Computed values

Q: What does r2SCAN meta-GGA give for Zr3GeO (space group Cmcm)?
A: The electrical resistivity due to phonon scattering at 300 K along the least resistive direction is 29.34 uOhm cm.

Q: What does r2SCAN meta-GGA give for Sc₄MgB₄ON₂ (space group P3̄m1)?
A: The electrical resistivity due to phonon scattering at 300 K along the least resistive direction is 16.51 uOhm cm.